{"compound": "Co₄GePt", "space_group": "P6̄m2, hexagonal", "method": "MACE-MPA-0 (machine-learned potential)", "volume of the conventional unit cell (6 atoms) [Å³]": 74.72}
{"compound": "AlNi", "space_group": "P2₁3, cubic", "method": "EAM (force field)", "volume of the conventional unit cell (Z = 4) [Å³]": 96.16, "volume per atom [Å³]": 12.02}
{"compound": "AuBiS₂", "space_group": "R3̄m, rhombohedral", "method": "PET-OMAD-S (machine-learned potential)", "volume of the conventional unit cell (hexagonal axes) [Å³]": 336.5, "number of formula units Z": 3}
{"compound": "Cd4PbTe5", "space_group": "R3m", "method": "r2SCANh+SOC", "volume of the conventional unit cell (hexagonal axes, 30 atoms) [Å³]": 1118, "volume per atom [Å³]": 37.25}
{"compound": "Fe₃Mn₂Ni₄Pd", "space_group": "P4mm, tetragonal", "method": "PBE", "volume of the conventional unit cell (10 atoms) [Å³]": 122.7}
{"compound": "Li2Sn2C3", "space_group": "R3m", "method": "PET-OMAD-S (machine-learned potential)", "volume of the conventional unit cell (hexagonal axes, 21 atoms) [Å³]": 291.2}
{"compound": "AuLi", "space_group": "F4̄3m, cubic", "method": "HSE06", "volume of the conventional unit cell (Z = 4) [Å³]": 206.4, "volume per atom [Å³]": 25.80}
{"compound": "B₃Cd₄LuO₁₀", "space_group": "Cm, monoclinic", "method": "HSE06", "volume of the conventional unit cell [Å³]": 425.2, "number of atoms in the cell": 36}
{"compound": "AlO₆RuSb₂", "space_group": "C2/m, monoclinic", "method": "PBEsol", "volume of the conventional unit cell [Å³]": 232.9, "number of formula units Z": 2, "volume per atom [Å³]": 11.64}
{"compound": "CaInMgZn₂", "space_group": "I4̄m2, tetragonal", "method": "SG4", "volume of the conventional unit cell [Å³]": 217.5, "number of atoms in the cell": 10}
{"compound": "Ba₂P", "space_group": "I4/mmm, tetragonal", "method": "r²SCAN", "volume of the conventional unit cell [Å³]": 430.2, "number of formula units Z": 4}
{"compound": "Br₃Cu₂Rb", "space_group": "Cmcm, orthorhombic", "method": "r²SCAN", "volume of the conventional unit cell [Å³]": 683.0, "number of atoms in the cell": 24}
{"compound": "Ge₅S₆Tl₂", "space_group": "P2₁/c, monoclinic", "method": "vdW-DF3-opt2", "volume of the conventional unit cell [Å³]": 1202, "number of atoms in the cell": 52}
{"compound": "Cs3MnF7", "space_group": "P4/mbm", "method": "r²SCAN", "volume of the conventional unit cell (Z = 2) [Å³]": 433.0}
{"compound": "BaNi₃Ta₅", "space_group": "Cmme, orthorhombic", "method": "r²SCAN", "volume of the conventional unit cell [Å³]": 793.8, "number of atoms in the cell": 36}
{"compound": "La₂S₃Se₂TeTl₃Y", "space_group": "P1, triclinic", "method": "PBEsol", "volume of the conventional unit cell [Å³]": 351.9, "number of atoms in the cell": 12}
{"compound": "P₂Se₆Sn₂", "space_group": "R3̄, rhombohedral", "method": "optB86b-vdW", "volume of the conventional unit cell (hexagonal axes) [Å³]": 816.0, "number of formula units Z": 3}
{"compound": "Cu₂S₃Zr", "space_group": "C2/m, monoclinic", "method": "SevenNet-l3i5 (machine-learned potential)", "volume of the conventional unit cell [Å³]": 452.7, "number of formula units Z": 4}
{"compound": "GeMgS₃Sn", "space_group": "P3m1, trigonal", "method": "PBEsol", "volume of the conventional unit cell [Å³]": 121.5, "number of formula units Z": 1}
{"compound": "Au₃InNi₃Sn", "space_group": "Pmm2, orthorhombic", "method": "PET-OMat-S (machine-learned potential)", "volume of the conventional unit cell [Å³]": 140.3, "number of formula units Z": 1, "volume per atom [Å³]": 17.54}
{"compound": "SiW", "space_group": "P4/nmm, tetragonal", "method": "PET-OMAD-S (machine-learned potential)", "volume of the conventional unit cell (Z = 2) [Å³]": 55.62}
{"compound": "Th2N2Te", "space_group": "I4/mmm", "method": "SevenNet-0+D3(BJ) (machine-learned potential)", "volume of the conventional unit cell (Z = 2) [Å³]": 214.5}
{"compound": "Rb2SnBr4Cl2", "space_group": "I4/mmm", "method": "MACE-MPA-0 (machine-learned potential)", "volume of the conventional unit cell (18 atoms) [Å³]": 637.8}
{"compound": "HfMo₄O₁₆Zr", "space_group": "C2, monoclinic", "method": "r²SCAN", "volume of the conventional unit cell [Å³]": 569.4, "number of formula units Z": 2}
{"compound": "CdPbS2", "space_group": "P3m1", "method": "PBE+D3(BJ)", "volume of the conventional unit cell (Z = 1) [Å³]": 121.5}
{"compound": "C₄MoSc₂V", "space_group": "P6₃/mmc, hexagonal", "method": "PBEsol", "volume of the conventional unit cell (16 atoms) [Å³]": 170.2}
{"compound": "Co₂CrF₆", "space_group": "P4₂/mnm, tetragonal", "method": "PBE+U", "volume of the conventional unit cell (18 atoms) [Å³]": 232.0}
{"compound": "Co₂Cu", "space_group": "P6̄m2, hexagonal", "method": "PBE", "volume of the conventional unit cell (Z = 4) [Å³]": 135.1, "volume per atom [Å³]": 11.26}
{"compound": "Hf₂MoSi₂", "space_group": "C2/m, monoclinic", "method": "PBEsol", "volume of the conventional unit cell (20 atoms) [Å³]": 334.1}
{"compound": "TiAg2Al3", "space_group": "Pm", "method": "PBEsol", "volume of the conventional unit cell [Å³]": 96.34, "number of atoms in the cell": 6}
{"compound": "PdSeTl", "space_group": "C2/m, monoclinic", "method": "r²SCAN", "volume of the conventional unit cell [Å³]": 301.9, "number of atoms in the cell": 12, "volume per atom [Å³]": 25.16}
{"compound": "LaAlH6", "space_group": "R-3m", "method": "r²SCAN", "volume of the conventional unit cell (hexagonal axes) [Å³]": 227.8, "number of formula units Z": 3, "volume per atom [Å³]": 9.490}